First-principles data

Y3LuO6 in C2, point defect Lu_i | r²SCAN with HSE06 band edges (remark: further charges may be stable) | (3+/2+) thermodynamic transition level above the valence band edge: 3.97 eV | (3+/2+) thermodynamic transition level below the conduction band edge: 1.62 eV | (2+/0) thermodynamic transition level above the valence band edge: 4.45 eV | (2+/0) thermodynamic transition level below the conduction band edge: 1.14 eV
α-trigermanium tetranitride, point defect N_Ge, crystallographic site 6c, frac. coords. [0.08, 0.51, 0] | r²SCAN with HSE06 band edges (remark: further charges may be stable) | (+/0) thermodynamic transition level above the valence band edge: 0.81 eV | (+/0) thermodynamic transition level below the conduction band edge: 2.99 eV | (0/-) thermodynamic transition level above the valence band edge: 2.47 eV | (0/-) thermodynamic transition level below the conduction band edge: 1.33 eV
Cs3AsS4 in Pnma, S vacancy, site 4c at 0.21 0.25 0.75 | HSE06 (remark: further charges may be stable; From another starting structure this defect rearranged the whole cell, so a lower form exists, its energies are upper limits, and its levels may be wrong) | (2+/+) thermodynamic transition level above the valence band edge: 0.26 eV | (2+/+) thermodynamic transition level below the conduction band edge: 3.21 eV | (+/0) thermodynamic transition level above the valence band edge: 1.01 eV | (+/0) thermodynamic transition level below the conduction band edge: 2.46 eV
amorphous SrTiO3, interstitial F, mean over sites | r²SCAN (remark: the same calculation in HSE06 failed its lab check; a learned potential made the glass) | (0/-) thermodynamic transition level above the valence band edge: 0.39 eV
β-trisilicon tetranitride, O_N–V_N | HSE06 (remark: O_N–v_N(-2) has rearranged away from the named sites) | (-/2-) thermodynamic transition level above the valence band edge: 4.21 eV | (-/2-) thermodynamic transition level below the conduction band edge: 1.56 eV
La2MgGeO6 in R-3, Ni on Mg's site | HSE06 | (-/2-) thermodynamic transition level above the valence band edge: 5.35 eV | (-/2-) thermodynamic transition level below the conduction band edge: 0.64 eV
CuCaSF in P4/nmm, point defect V_S | DD-RSH-CAM | (2+/+) thermodynamic transition level above the valence band edge: 1.05 eV | (2+/+) thermodynamic transition level below the conduction band edge: 2.77 eV | (+/0) thermodynamic transition level above the valence band edge: 1.16 eV | (+/0) thermodynamic transition level below the conduction band edge: 2.66 eV | (0/-) thermodynamic transition level above the valence band edge: 3.54 eV | (0/-) thermodynamic transition level below the conduction band edge: 0.28 eV
MgZnSe2 in I-42d, interstitial H | HSE06 | (+/-) thermodynamic transition level above the valence band edge: 1.85 eV | (+/-) thermodynamic transition level below the conduction band edge: 1.21 eV
strontium thioindate (SrIn2S4) in Fddd, point defect N_S, Wyck. 32h, x/a = 0.01, y/b = 0.0, z/c = 0.16 | r²SCAN+rVV10 with HSE06 band edges | (2+/0) thermodynamic transition level above the valence band edge: 0.46 eV | (2+/0) thermodynamic transition level below the conduction band edge: 2.76 eV | (0/-) thermodynamic transition level above the valence band edge: 1.18 eV | (0/-) thermodynamic transition level below the conduction band edge: 2.03 eV
CdCa9O10 in C2/m, point defect Li_Ca, site 2a: 0 0 0 | r²SCAN with HSE06 band edges (remark: further charges may be stable) | (0/-) thermodynamic transition level above the valence band edge: 1.03 eV | (0/-) thermodynamic transition level below the conduction band edge: 4.06 eV
C in Fd-3m, O on C's site next to S on C's site | HSE06 (remark: O_C–S_C(0) has rearranged away from the named sites) | (+/0) thermodynamic transition level above the valence band edge: 1.85 eV | (+/0) thermodynamic transition level below the conduction band edge: 3.45 eV
diamond-cubic germanium in Fd-3m, N_Ge–Sn_Ge | r²SCAN | (+/0) thermodynamic transition level above the valence band edge: 0.11 eV | (0/-) thermodynamic transition level above the valence band edge: 0.31 eV
Nb2O13Se4 in Pc, point defect V_O, site 2a: 0.59 0.1 0.33 | r²SCAN with HSE06 band edges (remark: further charges may be stable) | (2+/0) thermodynamic transition level above the valence band edge: 1.93 eV | (2+/0) thermodynamic transition level below the conduction band edge: 1.78 eV
GeSiS3 in P2_1/c, point defect P_Si | r²SCAN+rVV10 with HSE06 band edges | (+/-) thermodynamic transition level above the valence band edge: 1.60 eV | (+/-) thermodynamic transition level below the conduction band edge: 1.30 eV
O0.625Al0.25Si0.125 glass, point defect La_Al, site-averaged | HSE06 (remark: this method failed its lab check; a learned potential made the glass; HSE06 spreads holes too much in silica; the carrier often lies away from the defect) | (0/-) thermodynamic transition level above the valence band edge: 5.42 eV | (0/-) thermodynamic transition level below the conduction band edge: 0.31 eV
In2Ba3P4 in C2/c, point defect Cr_In | HSE06 | (+/0) thermodynamic transition level above the valence band edge: 0.40 eV | (+/0) thermodynamic transition level below the conduction band edge: 1.42 eV | (0/-) thermodynamic transition level above the valence band edge: 0.76 eV | (0/-) thermodynamic transition level below the conduction band edge: 1.06 eV | (-/2-) thermodynamic transition level above the valence band edge: 1.36 eV | (-/2-) thermodynamic transition level below the conduction band edge: 0.46 eV
olivine-type SnMg2S4, point defect Sn_i | r²SCAN with HSE06 band edges (remark: further charges may be stable) | (4+/3+) thermodynamic transition level above the valence band edge: 0.61 eV | (4+/3+) thermodynamic transition level below the conduction band edge: 2.63 eV | (3+/2+) thermodynamic transition level above the valence band edge: 0.74 eV | (3+/2+) thermodynamic transition level below the conduction band edge: 2.51 eV | (2+/0) thermodynamic transition level above the valence band edge: 2.00 eV | (2+/0) thermodynamic transition level below the conduction band edge: 1.24 eV
SnAg2BaSeS3 in P1, point defect N_Se | HSE06 | (0/-) thermodynamic transition level above the valence band edge: 0.04 eV | (0/-) thermodynamic transition level below the conduction band edge: 1.17 eV
SrCa2Te3 in Immm, Li on Ca's site | r²SCAN+rVV10 with HSE06 band edges (remark: further charges may be stable) | (0/-) thermodynamic transition level above the valence band edge: 0.19 eV | (0/-) thermodynamic transition level below the conduction band edge: 2.13 eV
ZB gallium monoarsenide, point defect Ru_i | r²SCAN with HSE06 band edges | (2+/+) thermodynamic transition level above the valence band edge: 0.24 eV | (2+/+) thermodynamic transition level below the conduction band edge: 1.11 eV
Hf3ZrO8 in P-1, O vacancy, site 2i at 0.43 0.35 0.83 | HSE06 (remark: further charges may be stable) | (2+/+) thermodynamic transition level above the valence band edge: 3.57 eV | (2+/+) thermodynamic transition level below the conduction band edge: 1.94 eV | (+/0) thermodynamic transition level above the valence band edge: 4.11 eV | (+/0) thermodynamic transition level below the conduction band edge: 1.41 eV
wurtzite beryllium monoxide in P6_3mc, Li_Be–V_O | HSE06 (remark: Li_Be–v_O(-3) is lower with its parts further apart; some electrons of Li_Be–v_O(-4) may be the host's own; Li_Be–v_O(-4) has rearranged away from the named sites; Li_Be–v_O(-4) may not be converged) | (3-/4-) thermodynamic transition level above the valence band edge: 9.25 eV | (3-/4-) thermodynamic transition level below the conduction band edge: 0.33 eV
divanadium pentoxide (V2O5) in Pnma, point defect Si_V, crystallographic site 4c, frac. coords. [0.07, 0.25, 0.11] | r²SCAN+rVV10 with HSE06 band edges (remark: further charges may be stable) | (2+/0) thermodynamic transition level above the valence band edge: 1.58 eV | (2+/0) thermodynamic transition level below the conduction band edge: 1.98 eV | (0/-) thermodynamic transition level above the valence band edge: 1.88 eV | (0/-) thermodynamic transition level below the conduction band edge: 1.68 eV
AgZnGaTe3 in Cm, Ga vacancy | HSE06 (remark: further charges may be stable) | (2-/3-) thermodynamic transition level above the valence band edge: 0.77 eV | (2-/3-) thermodynamic transition level below the conduction band edge: 0.21 eV